Task: estimate the PET-OMat-S (machine-learned potential) result for Mn2Ga2AlIn (space group Cm).
Answer: volume 17 Å³/atom

Q: What does DFT (r2SCAN) give for HfTi4N5 (space group Immm)?
A: The lattice constant a is 3.045 Å, the lattice constant b is 4.308 Å, the lattice constant c is 15.22 Å, the density is 7.316 g/cm³, the mean distance to the nearest neighbour is 2.128 Å and the shortest distance from Ti to its first shell of neighbours is 2.110 Å.

Task: estimate the hybrid DFT (HSE06) result for a Sb-for-Sn substitution in cubic barium stannate (remark: further charges may be stable).
Answer: transition level above valence band (+1/0) 2.51 eV and transition level below conduction band (+1/0) 0.00 eV

Q: What does r²SCAN with spin–orbit coupling give for holes in wurtzite-stannite copper zinc germanium sulfide (space group Pmn2_1) (remark: The undoped crystal's own electrons and holes change the coefficient by 10 μV/K or more up to 10¹⁸ per cm³ at 900 K, and the second set's often at heavier doping and lower temperature too. Those values hang on the gap, and on giving electrons and holes the same relaxation time. r2SCAN usually makes a gap too narrow. HSE06 gives these bands a gap of 1.77 eV)?
A: The Seebeck coefficient at 600 K (doping 1e+18 per cm³) is 622 μV/K, the Seebeck coefficient at 600 K (doping 1e+19 per cm³) is 425 μV/K, the Seebeck coefficient at 600 K (doping 1e+20 per cm³) is 240 μV/K and the Seebeck coefficient at 600 K (doping 1e+21 per cm³) is 113 μV/K.

Task: estimate the r²SCAN+U result for sarcopside-type nickel phosphate (T = 600 K).
Answer: lattice thermal conductivity (a) 3.6 W/(m K), lattice thermal conductivity (b) 5.0 W/(m K) and lattice thermal conductivity (c) 3.9 W/(m K)

Task: estimate the DFT (r2SCAN) result for Zn2In3 (space group P-3m1).
Answer: formation energy 0.1 eV/atom

Task: estimate the DFT (r2SCAN) result for TaNbCo4Al6 (space group I4/mmm).
Answer: lowest optical phonon at the zone centre (negative if imaginary) 124.8 cm⁻¹

Task: estimate the DFT (r2SCAN) result for YTiFe11C (space group Imm2).
Answer: volume 13 Å³/atom

Q: What does r²SCAN+rVV10 give for Ba2ZnPuS5 (space group Cmc21)?
A: The nearest neighbours (Zn–S) is 2.26 Å, the nearest neighbours (Pu–S) is 2.61 Å and the nearest neighbours (Ba–S) is 3.06 Å.

Q: What does r²SCAN+rVV10 give for a film of arsenic(0001) on potassium hexafluorosilicate (111) (remark: this method failed a lab check: work of separation)?
A: The work of separation is 0.195 J/m².

Q: What does DFT (r2SCAN) give for ZrNiIr2 (space group P4/mmm)?
A: The mean Bader basin volume (Zr) is 11.2 Å³, the mean Bader basin volume (Ni) is 11.6 Å³ and the mean Bader basin volume (Ir) is 18.1 Å³.

Task: estimate the DFT (r2SCAN) result for a (110)-oriented ScIrBi surface (space group F-43m) (film thickness 6.8 Å).
Answer: density of states within about 0.2 eV of the Fermi level 0.929 states/eV per atom

Q: What does r²SCAN+rVV10 give for chalcopyrite Ga2SbAs?
A: The bulk modulus is 64 GPa.

Q: What does DFT (r2SCAN) give for Cu5Au7 (space group C2/m)?
A: The interband ε2 (0.5 eV) is 82, the interband ε2 (0.75 eV) is 34, the interband ε2 (1 eV) is 12, the interband ε2 (1.25 eV) is 6.1, the interband ε2 (1.5 eV) is 3.7 and the interband ε2 (2 eV) is 7.7.

Task: estimate the DFT (r2SCAN) result for BaAg2MgF6 (space group P2_1/c).
Answer: field gradient Vzz (Mg) -0.95 ×10²¹ V/m², field gradient's asymmetry (Mg) 0.52, quadrupole coupling size (Mg) 4.58 MHz and highest NQR line (Mg) 1.31 MHz

Q: What does DFT (r2SCAN) give for κ-gallium oxide?
A: The vibrational free energy (50 K) is 72 meV/atom, the vibrational free energy (100 K) is 71 meV/atom, the vibrational free energy (200 K) is 63 meV/atom, the vibrational free energy (298 K) is 49 meV/atom, the vibrational free energy (600 K) is -31 meV/atom and the vibrational free energy (1000 K) is -191 meV/atom.

Q: What does hybrid DFT (HSE06) give for Co substituting for Ni in Ni6CuIn5 (space group P-6m2) (1 in 18)?
A: The density of states within about 0.4 eV of the Fermi level is 0.339 states/eV per atom.

Q: What does DFT (r2SCAN) give for Li2CeS3 (space group C2/m)?
A: The electron mass (along b) is 49 m_e and the electron mass (along a) is 50 m_e.

Q: What does DFT (r2SCAN) give for YAu2Zn9 (space group I41/amd)?
A: The resistivity times mean free path along worst axis is 25.7 ×10⁻¹⁶ Ω m².

Q: What does DFT (r2SCAN) give for VRu4Si3 (space group P4/mmm)?
A: The largest spin moment within a sphere is 1.11 μB.

Q: What does r²SCAN+rVV10 give for antimony trisulfide (Sb2S3) (space group C2/m)?
A: The bulk over shear modulus is 1.98, the longitudinal sound speed is 2.83 km/s, the transverse sound speed is 1.56 km/s, the mean sound speed is 1.74 km/s, the Debye temperature is 175 K and the minimum lattice thermal conductivity is 0.38 W/(m K).
When Sb2S3 (orthorhombic, Pnma) is measured, the Debye temperature is 310 K.

Q: What does r²SCAN+rVV10 give for C22H32MnN12O10 (space group P-1)?
A: The Curie Weiss temperature is -0.10 K.

Q: What does r²SCAN with spin–orbit coupling give for electrons in Ba3Mo2O9 (space group R-3c) (remark: The electrons are so heavy that they may hop rather than move in bands, which the calculation assumes)?
A: The Seebeck coefficient at 300 K (doping 1e+18 per cm³) is -726 μV/K, the Seebeck coefficient at 300 K (doping 1e+19 per cm³) is -528 μV/K, the Seebeck coefficient at 300 K (doping 1e+20 per cm³) is -328 μV/K and the Seebeck coefficient at 300 K (doping 1e+21 per cm³) is -122 μV/K.

Task: estimate the r²SCAN+U result for Gd5Mo2O12 (space group P1).
Answer: shear modulus 63.6 GPa, Young's modulus 167 GPa, Poisson ratio 0.32, density 7.43 g/cm³, hydrostatic bulk modulus 150 GPa and universal anisotropy index 0.21